Within the RPA on formation and cohesion (on r2SCAN's orbitals), KSbTeO6 (space group P-31c) is found to have a formation energy in the random phase approximation of -1.52 eV atom⁻¹.
Within r2SCAN with HSE06 band edges, an interstitial lithium atom in monazite-type BiPO4 (growth conditions most conducive to defect formation) (remark: further charges may be stable) is found to have an E_form at the VBM (q = +1) of -2.42 eV and an E_form at the VBM (q = 0) of 2.19 eV.
orthorhombic Nb2WCo4Ag (space group No. 47) was studied in PBEsol, where its calculated Eg equals 0.00 eV.
Within r²SCAN, rhombohedral Sc8CS4 (space group No. 166) is found to have a L* (CIELAB colour) of 74, a color coordinate a* of -2, a color parameter b* of 11 and a C* value in CIELAB color space of 11.